According to EAM (force field), Co1 Fe1 Ni1 [Pnma, No. 62] (remark: without LO-TO splitting) has a top optical phonon of 300 cm-1.

At the r²SCAN level, Ge2 Ru1 Y1 [P2_1/m, No. 11] shows a reflectance (450 nm) of 44 %, a reflectance (550 nm) of 45 %, a reflectance (633 nm) of 48 % and a reflectance (650 nm) of 49 %.

At the r²SCAN level, Al1 La1 O6 Si1 Sr1 [F-43m, No. 216] shows a density of 6.04 g/cm³, an energy above competing phases of 105 meV/atom and a cohesive energy of 6.46 eV/atom.

At the r²SCAN level, SrCu2Ag3 [P6/mmm] shows a mean Bader charge (Sr) of 1.41 e, a mean Bader charge (Cu) of -0.15 e and a mean Bader charge (Ag) of -0.37 e.

At the r²SCAN level, LiLa2ReO6 [P21/c] shows a rms displacement at 298 K (Re, a) of 0.064 Å, a rms displacement at 298 K (Re, b) of 0.066 Å, a rms displacement at 298 K (Re, c) of 0.064 Å, a rms displacement at 298 K (O, a) of 0.091 Å, a rms displacement at 298 K (O, b) of 0.093 Å and a rms displacement at 298 K (O, c) of 0.089 Å.

According to r²SCAN, O5 V2 [Pbam, No. 55] has an electron mass (along c) of 0.63 m_e, an electron mass (along b) of 1.3 m_e and an electron mass (along a) of 4.4 m_e.

According to r²SCAN, Ba2 O5 Zr2 [Imma, No. 74] has a mean Bader basin volume (Ba) of 23.9 Å³, a mean Bader basin volume (Zr) of 15.7 Å³ and a mean Bader basin volume (O) of 14.1 Å³.

At the r2SCAN+rVV10 with HSE06 band edges level, a P atom occupying a Si lattice site (P_{Si}) in In2 Li2 Se6 Si1 [Cc, No. 9] (remark: further charges may be stable) shows a transition level above valence band (+1/-1) of 2.18 eV and a transition level below conduction band (+1/-1) of 0.28 eV.

At the r²SCAN level, Cu1 Mn2 Rh1 [Pmm2, No. 25] shows a shear modulus of 59.4 GPa, a Young's modulus of 156 GPa, a Poisson ratio of 0.31, a density of 8.51 g/cm³, a hydrostatic bulk modulus of 135 GPa and a universal anisotropy index of 4.0.

At the r²SCAN level, Mg6 N2 P1 Sb1 [Fm-3m, No. 225] shows a volume of 15.4 Å³/atom.

According to r2SCAN shifted to the HSE06 gap with spin–orbit coupling, Ag1 Cl6 Cs1 Pb2 [P1, No. 1] has an onset of direct absorption at 1 per μm of 2.86 eV, a computed onset above band gap of 0.12 eV, an onset of direct absorption at 10 per μm of 3.46 eV, a direct absorption at 589 nm of 0.00 per μm and an efficiency of an ideal solar cell 0.5 μm thick by direct absorption of 5.6 %.

At the r²SCAN level, Eu2ThH8 [Immm] shows a mean Bader charge (Eu) of 1.48 e, a mean Bader charge (Th) of 2.21 e and a mean Bader charge (H) of -0.65 e.

At the r²SCAN level, ScMg2Pt [Cmcm] shows an interband ε2 (3 eV) of 8.4 and an interband ε2 (5 eV) of 8.1.

At the r²SCAN level, Ag6 Ba1 Ga2 [P4/mmm, No. 123] shows a plasma frequency of 5.03 eV, a rms Fermi velocity of 7.26 ×10⁵ m/s, a resistivity times mean free path of 15.4 ×10⁻¹⁶ Ω m², a lowest plasma frequency of 4.68 eV, a highest plasma frequency of 5.65 eV and a resistivity times mean free path along best axis of 12.8 ×10⁻¹⁶ Ω m².

At the r2SCAN with spin–orbit coupling level, free carriers (electrons) in beta-MoO3 shows a Seebeck coefficient at 900 K (doping 1e+18 per cm³) of -734 μV/K, a Seebeck coefficient at 900 K (doping 1e+19 per cm³) of -536 μV/K, a Seebeck coefficient at 900 K (doping 1e+20 per cm³) of -338 μV/K and a Seebeck coefficient at 900 K (doping 1e+21 per cm³) of -144 μV/K.

At the r2SCAN+rVV10 with HSE06 band edges level, S vacancy in MoS2 [P63/mmc] (remark: The perfect crystal gains by a distortion that a defect or a carrier set off in another calculation, so it is probably unstable at 0 K, and these numbers are for the undistorted form) shows a zero phonon line (hole capture at charge -1) of 1.36 eV, a relaxation energy (hole capture at charge -1) of 0.07 eV, an emission peak if radiative (hole capture at charge -1) of 1.29 eV and an emission width at 300 K (hole capture at charge -1) of 0.14 eV.